r2SCAN+rVV10 run on CsRbAu2Se2 (No. 38) finished: volume of the unit cell (12 atoms) = 398.3 Å³
PET-OMat-S (machine-learned potential) run on corundum V2O3 (remark: doubtful: it relaxed to a cell whose proportions differ from the given one's by over 8%) finished: volume of the unit cell (hexagonal axes) = 321.8 Å³, number of atoms in the cell = 30, volume per atom = 10.73 Å³
PET-OMAD-S (machine-learned potential) run on B2 RhMg finished: volume of the unit cell (Z = 1) = 29.25 Å³
optB88-vdW run on Ag2SnS2Te (No. 44) finished: volume of the unit cell = 339.2 Å³, number of formula units Z = 2
DFT-PBEsol run on FeCoNi (Amm2) finished: volume of the unit cell (12 atoms) = 127.6 Å³, volume per atom = 10.64 Å³
MACE-MPA-0 (machine-learned potential) run on GaTaO4 (No. 12) finished: volume of the unit cell (24 atoms) = 310.6 Å³
PBE+U run on Sr2YV3O8 (No. 123) finished: volume of the unit cell = 184.4 Å³, number of atoms in the cell = 14
hybrid DFT (HSE06) run on LiCuGa2O4 (Pc) finished: volume of the unit cell = 181.9 Å³, number of formula units Z = 2, volume per atom = 11.37 Å³
r2SCAN+rVV10 run on CsPbCl3 (No. 11) finished: volume of the unit cell (Z = 2) = 343.6 Å³, volume per atom = 34.36 Å³
r2SCAN+U run on BaCoF4 (No. 36) finished: volume of the unit cell = 358.6 Å³, number of formula units Z = 4
r2SCAN+rVV10 run on Nb3CoSb (No. 11) finished: volume of the unit cell (Z = 2) = 176.5 Å³
DFT (r2SCAN) run on K2SnTeO6 (No. 146) finished: volume of the unit cell (hexagonal axes) = 464.6 Å³, number of formula units Z = 3, volume per atom = 15.49 Å³